Computed values

With HSE06, we obtain for Pt2Hf in I4/mmm a cell volume (Z = 2) of 102.9 Å³.

With PBE, we obtain for AlGa2PAs2 in P3m1 a cell volume (6 atoms) of 136.1 Å³.

With LDA, we obtain for Ga3MgBa in F222 a cell volume (Z = 4) of 446.7 Å³ and a volume per atom of 22.33 Å³.

Calculations on Al2Ba3Ge2 in Immm with PBE yield a cell volume of 452.1 Å³, a number of formula units Z of 2 and a volume per atom of 32.29 Å³.